Calculated properties

According to DFT-r2SCAN, Mg$_3$Cu$_2$ (P$\bar{3}$m1) has an interband imaginary permittivity ε″ at 0.5 eV of 33, an interband imaginary permittivity ε″ at 0.75 eV of 25, an interband imaginary permittivity ε″ at 1 eV of 14, an interband imaginary permittivity ε″ at 1.25 eV of 18, an interband imaginary permittivity ε″ at 1.5 eV of 20 and an interband imaginary permittivity ε″ at 2 eV of 13.
According to DFT-r2SCAN, Sc$_3$Rh$_2$ (P4/mmm) has an interband imaginary permittivity ε″ at 0.5 eV of 80, an interband imaginary permittivity ε″ at 0.75 eV of 49, an interband imaginary permittivity ε″ at 1 eV of 42, an interband imaginary permittivity ε″ at 1.25 eV of 24, an interband imaginary permittivity ε″ at 1.5 eV of 16 and an interband imaginary permittivity ε″ at 2 eV of 12.
According to DFT-r2SCAN, Zr2TaNbGe2 (Immm) has an interband imaginary permittivity ε″ at 0.5 eV of 36, an interband imaginary permittivity ε″ at 0.75 eV of 32, an interband imaginary permittivity ε″ at 1 eV of 33, an interband imaginary permittivity ε″ at 1.25 eV of 30, an interband imaginary permittivity ε″ at 1.5 eV of 26 and an interband imaginary permittivity ε″ at 2 eV of 23.
At the DFT-r2SCAN level, Y$_2$Rh$_3$Sb (P6$_3$/mmc) shows an interband imaginary permittivity ε″ at 3 eV of 14 and an interband imaginary permittivity ε″ at 5 eV of 8.3.
At the DFT-r2SCAN level, Y$_2$ScSnC (P4/mmm) shows an interband imaginary permittivity ε″ at 0.5 eV of 0.33, an interband imaginary permittivity ε″ at 0.75 eV of 4.7, an interband imaginary permittivity ε″ at 1 eV of 11, an interband imaginary permittivity ε″ at 1.25 eV of 21, an interband imaginary permittivity ε″ at 1.5 eV of 14 and an interband imaginary permittivity ε″ at 2 eV of 16.
According to DFT-r2SCAN, LaMgPd$_4$Ga$_2$ (R$\bar{3}$m) has an interband imaginary permittivity ε″ at 3 eV of 7.4 and an interband imaginary permittivity ε″ at 5 eV of 6.2.
According to DFT-r2SCAN, La$_2$Pd$_2$Al$_3$ (C2/m) has an interband imaginary permittivity ε″ at 0.5 eV of 78, an interband imaginary permittivity ε″ at 0.75 eV of 53, an interband imaginary permittivity ε″ at 1 eV of 37, an interband imaginary permittivity ε″ at 1.25 eV of 28, an interband imaginary permittivity ε″ at 1.5 eV of 23 and an interband imaginary permittivity ε″ at 2 eV of 18.
According to DFT-r2SCAN, ScHf4P5 (R-3m) has an interband imaginary permittivity ε″ at 0.5 eV of 95, an interband imaginary permittivity ε″ at 0.75 eV of 32, an interband imaginary permittivity ε″ at 1 eV of 16, an interband imaginary permittivity ε″ at 1.25 eV of 10, an interband imaginary permittivity ε″ at 1.5 eV of 7.5 and an interband imaginary permittivity ε″ at 2 eV of 7.8.
According to DFT-r2SCAN, La$_2$CuGa$_{10}$ (I4/mmm) has an interband imaginary permittivity ε″ at 3 eV of 19 and an interband imaginary permittivity ε″ at 5 eV of 6.8.
According to DFT-r2SCAN, La$_2$Rh$_3$As (R$\bar{3}$m) has an interband imaginary permittivity ε″ at 3 eV of 15 and an interband imaginary permittivity ε″ at 5 eV of 9.4.
According to DFT-r2SCAN, La$_2$RhPd$_3$Sn$_2$ (P3m1) has an interband imaginary permittivity ε″ at 0.5 eV of 66, an interband imaginary permittivity ε″ at 0.75 eV of 21, an interband imaginary permittivity ε″ at 1 eV of 15, an interband imaginary permittivity ε″ at 1.25 eV of 10, an interband imaginary permittivity ε″ at 1.5 eV of 10 and an interband imaginary permittivity ε″ at 2 eV of 10.
According to DFT-r2SCAN, Zr4P3S (R-3m) has an interband imaginary permittivity ε″ at 3 eV of 9.0 and an interband imaginary permittivity ε″ at 5 eV of 8.6.